Simulation summary

r2SCAN predicts that Sc3Fe7B2 (R-3m) has a μ0M of 0.97 T and a spin polarization ratio at the Fermi level of -4 %. r2SCAN predicts that HfCoNiAl (F4̄3m) has a μ0M of 0.42 T and a spin polarization ratio at the Fermi level of 73 %. r2SCAN+U predicts that Ba₂YCrO₆ (Fm3̄m) has a μ0M of 0.084 T. r2SCAN predicts that europium(II) tetraborate (EuB₄O₇) (Pmn2₁) has a μ0M of 0.81 T. r2SCAN gives LaEuPd₂ (Amm2) a μ0M of 0.83 T and a spin polarization ratio at the Fermi level of 33 %. r2SCAN+U gives Na₅Np₃O₁₂ (P6̄2m) a μ0M of 0.042 T and a spin polarization ratio at the Fermi level of -100 %. r2SCAN predicts that Ce₂Fe₁₇H₃ (R3̄m) has a μ0M of 1.75 T and a spin polarization ratio at the Fermi level of -58 %. r2SCAN+rVV10 predicts that Cs₂LiPa₂Se₆ (C2/m) has a μ0M of 0.031 T. r2SCAN gives MgMn₄S₈ (R3̄m) a μ0M of 0.19 T and a spin polarization ratio at the Fermi level of -2 %. r2SCAN predicts that CrMnIrGe (F4̄3m) has a μ0M of 0.36 T and a spin polarization ratio at the Fermi level of -67 %. r2SCAN predicts that Ni₉S₁₀ (P1̄) has a μ0M of 0.022 T and a spin polarization ratio at the Fermi level of 39 %. r2SCAN gives Ti4CoPd (P4/mmm) a μ0M of 0.073 T and a spin polarization ratio at the Fermi level of 5 %. r2SCAN predicts that CaCrNiAs₂ (I4̄m2) has a μ0M of 0.26 T and a spin polarization ratio at the Fermi level of 69 %. r2SCAN predicts that Fe₄Rh₅Pd₂ (C2/m) has a μ0M of 1.46 T and a spin polarization ratio at the Fermi level of -61 %. r2SCAN+U gives WO(PO₄) (Pna2₁) a μ0M of 0.12 T. r2SCAN gives PuNi₅ (P6/mmm) a μ0M of 0.43 T and a spin polarization ratio at the Fermi level of 65 %.